{"formula": "defect spinel Zn2Ti3O8", "case": "aluminum on the zinc site (Al(Zn))", "xc": "r2SCAN with HSE06 band edges", "remark": "further charges may be stable", "300 K emission peak width (FWHM) for capture of a VBM hole by the 0 charge state [eV]": 0.61}
{"formula": "TeSe3O", "sg": "No. 1", "case": "vacant selenium site (Va(Se)), site at 0.12 0.56 0.36, multiplicity 1, Wyckoff letter a", "xc": "r2SCAN+rVV10 with HSE06 band edges", "remark": "further charges may be stable; From another starting structure this defect rearranged the whole cell, so a lower form exists, its energies are upper limits, and its levels may be wrong", "free-to-bound emission linewidth at 300 K (electron capture in charge state +2) [eV]": 0.51}
{"formula": "Sr2InTaO6", "sg": "P21/c", "case": "Sr on In's site", "xc": "r2SCAN with HSE06 band edges", "remark": "further charges may be stable", "free-to-bound emission linewidth at 300 K (electron capture in charge state 0) [eV]": 0.76}
{"formula": "IrSb2", "sg": "No. 14", "case": "tellurium on the antimony site (Te(Sb)), 4e Wyckoff site, (x, y, z) = (0.16, 0.64, 0.32)", "xc": "r2SCAN with HSE06 band edges", "remark": "further charges may be stable", "300 K emission peak width (FWHM) for capture of a VBM hole by the -1 charge state [eV]": 0.23}
{"formula": "Al2SiTe", "sg": "No. 122", "case": "manganese on the aluminum site (Mn(Al))", "xc": "r2SCAN+rVV10 with HSE06 band edges", "remark": "further charges may be stable", "free-to-bound emission linewidth at 300 K (electron capture in charge state 0) [eV]": 0.26}
{"formula": "Li2CaGeO4", "sg": "I-42m", "case": "N on O's site", "xc": "r2SCAN with HSE06 band edges", "free-to-bound emission linewidth at 300 K (electron capture in charge state 0) [eV]": 0.68}
{"formula": "Dy3CuGeSe7", "sg": "P63", "case": "Ge vacancy", "xc": "r2SCAN with HSE06 band edges", "remark": "further charges may be stable", "free-to-bound emission linewidth at 300 K (electron capture in charge state +1) [eV]": 0.36}
{"formula": "Li5TaO5", "sg": "No. 12", "case": "thulium on the lithium site (Tm(Li)), Wyckoff site 4i, x = 0.29, y = 0, z = 0.15", "xc": "r2SCAN with HSE06 band edges", "remark": "further charges may be stable", "300 K emission peak width (FWHM) for capture of a VBM hole by the +1 charge state [eV]": 0.71}
{"formula": "Cu2CdGeSe2S2", "sg": "No. 5", "case": "antimony on the germanium site (Sb(Ge))", "xc": "r2SCAN with HSE06 band edges", "300 K emission peak width (FWHM) for capture of a VBM hole by the 0 charge state [eV]": 0.26}
{"formula": "K2Te3", "sg": "Pnma", "case": "F on Te's site, site 4c at 0.24 0.25 0.79", "xc": "r2SCAN+rVV10 with HSE06 band edges", "free-to-bound emission linewidth at 300 K (electron capture in charge state 0) [eV]": 0.32}
{"formula": "SrSc2O4", "sg": "Pnma", "case": "Sr on Sc's site, site 4c at 0.07 0.25 0.39", "xc": "r2SCAN with HSE06 band edges", "remark": "further charges may be stable", "free-to-bound emission linewidth at 300 K (electron capture in charge state 0) [eV]": 0.60}
{"formula": "BaSr2O3", "sg": "No. 71", "case": "nitrogen on the oxygen site (N(O)), on the 4j site with fractional coordinates 0.5, 0, 0.18", "xc": "r2SCAN with HSE06 band edges", "300 K emission peak width (FWHM) for capture of a VBM hole by the -1 charge state [eV]": 0.53}